Compound, Symmetry, Functional, Net spin moment (with spin-orbit coupling) [μB per formula unit]
K2Mg3AcF12, R-3m, DFT (r2SCAN), 1.00